Computed values

AlH<sub>2</sub>P<sub>3</sub>O<sub>10</sub>·2H<sub>2</sub>O [P2/c] by r²SCAN+rVV10 → E<sub>hull</sub> 9 meV/atom, cohesive energy 4.83 eV/atom, calculated density 2.42 g cm⁻³ [experiment: Al(H2PO4)3 (phase not stated): density 2.19 g/cm³ (powder, 298 K)]
NiW<sub>2</sub> [Cmmm], on the lattice of W2Mo by DFT-r2SCAN → lowest Γ-point phonon frequency excluding acoustic modes (imaginary reported as negative) -75.87 cm^-1
In2B2P3Sb [R3m] by DFT-PBEsol → Debye temperature from elastic constants 364.0 K
PuAgLiF<sub>6</sub> [P-31c] by DFT-HSE06 → calculated smallest direct band-gap energy E<sub>g</sub>,dir 3.09 eV